| Compound | Space group | Method | Compression modulus [GPa] |
|---|---|---|---|
| HgZn6Se7 | R3m | DFT-PBEsol | 62 |
| Y3In3ZrTe8 | R-3m, no. 166 | r²SCAN+rVV10 | 29 |
| Ti5C4O | C2/m, no. 12 | DFT-r2SCAN | 255 |
| Rb2Se2 | P-62m, no. 189 | r²SCAN+rVV10 | 17 |
| ZrRhPtCu | Pmmm, no. 47 | DFT-r2SCAN | 204 |
| Hf2Ti2O | P4/mmm | DFT-HSE06 | 149 |
| Ta2W5 | C2/m, no. 12 | SevenNet-0 (machine-learned potential) | 294 |
| Zr6Ge2B | P-62m, no. 189 | DFT-PBEsol | 134 |
| ZrRuFePb | F-43m, no. 216 | DFT-PBEsol | 187 |
| SrCuBi | P6_3/mmc, no. 194 | r²SCAN+rVV10 | 49 |
| Li4B4TeSSe6 | P1, no. 1 | PET-OMAD-S (machine-learned potential) | 53 |
| Fe5Co4 | I4/mmm | DFT-r2SCAN | 199 |